Calculated properties

With SCAN, we obtain for Ba3Zr2PbO9 (P-3m1, No. 164) a conventional cell volume of 227.1 Å³ and a number of atoms in the cell of 15.
With PBEsol, we obtain for Ga2Al2P3As (Pm, No. 6) a conventional cell volume of 334.1 Å³ and a number of formula units Z of 2.
Calculations on BaLu2Se4 (Pnma, No. 62) with r²SCAN+rVV10 yield a conventional cell volume (28 atoms) of 768.3 Å³ and a volume per atom of 27.44 Å³.
With r²SCAN+U+rVV10, we obtain for Co8AlTi3TcSi16O51 (P1, No. 1) a conventional cell volume (Z = 1) of 1300 Å³.
With PBE, we obtain for LiNiCrF6 (P4_2nm, No. 102) a conventional cell volume of 199.3 Å³ and a number of formula units Z of 2.
With r2SCAN, we obtain for Ga3Al2PAs4 (R3m, No. 160) a conventional cell volume (hexagonal axes) of 668.8 Å³ and a number of atoms in the cell of 30.
Calculations on BeSe (P63/mmc) with r2SCAN yield a conventional cell volume (4 atoms) of 59.36 Å³.
Calculations on SrPbTiSnO6 (Pmm2, No. 25) with MACE-MPA-0 (machine-learned potential) yield a conventional cell volume of 134.4 Å³, a number of formula units Z of 1 and a volume per atom of 13.44 Å³.
With PBEsol, we obtain for AlB2-type LuB2 (P6/mmm) a conventional cell volume of 32.59 Å³ and a number of atoms in the cell of 3.
With vdW-DF2, we obtain for HfMoS3Te (P3m1) a conventional cell volume (Z = 1) of 148.8 Å³.
Calculations on Ta5Te2 (I4/mmm, No. 139) with r²SCAN+D3(BJ) yield a conventional cell volume (14 atoms) of 293.6 Å³ and a volume per atom of 20.97 Å³.
With optB88-vdW, we obtain for francium astatide (FrAt) (Pm-3m, No. 221) a conventional cell volume (Z = 1) of 105.6 Å³.
With r2SCAN, we obtain for YBi3V4O16 (C222, No. 21) a conventional cell volume of 675.4 Å³, a number of formula units Z of 2 and a volume per atom of 14.07 Å³.
Calculations on potassium niobate (KNbO3) (P4mm, No. 99) with LDA yield a conventional cell volume (5 atoms) of 62.20 Å³.
Calculations on sodium trititanate (Na2Ti3O7) (P2_1/m, No. 11) with r2SCAN yield a conventional cell volume (24 atoms) of 291.6 Å³.
With r2SCAN, we obtain for strontium lanthanum gallate (SrLaGaO4) (I4mm, No. 107) a conventional cell volume (Z = 2) of 186.3 Å³ and a volume per atom of 13.31 Å³.